| Compound | Symmetry | Functional | Result |
|---|---|---|---|
| magnesium gallate (MgGa2O4) | I4/mmm | r²SCAN+rVV10 | unit cell volume (14 atoms) 144.7 Å³; volume per atom 10.33 Å³ |
| NaF(BF4) | P-1 | r2SCAN meta-GGA | unit cell volume 204.7 Å³; number of atoms in the cell 14; volume per atom 14.62 Å³ |
| BaPtSbGe2 | Fmm2 | PET-OMAD-S (machine-learned potential) | unit cell volume 461.8 Å³; number of atoms in the cell 20 |
| Y2CoRu3Si4 | P-4m2 | r2SCAN meta-GGA | unit cell volume 160.6 Å³; number of formula units Z 1; volume per atom 16.06 Å³ |
| RbTlV2O6 | Pm | PBE+U | unit cell volume (10 atoms) 164.8 Å³ |
| Zn2Te3O8 | C2/c | r2SCAN meta-GGA | unit cell volume (Z = 4) 768.6 Å³ |
| Rb2K2Sr3CaP4 | Fmm2 | optB88-vdW | unit cell volume 1711 Å³; number of atoms in the cell 48; volume per atom 35.66 Å³ |
| NiPtZn10 | Imm2 | DFT (PBEsol) | unit cell volume 320.7 Å³; number of formula units Z 2 |